According to LDA, trigonal tellurium has a unit-cell volume of 94.28 Å³, a number of atoms in the cell of 3 and a volume per atom of 31.43 Å³.